La2AgAu4Si3 [#115] by r²SCAN -> wavelength (dip in reflectance) 720 nm, reflectance (dip in reflectance) 47 %
SrRh4Si3 [#123] by r²SCAN -> wavelength (dip in reflectance) 720 nm, reflectance (dip in reflectance) 48 %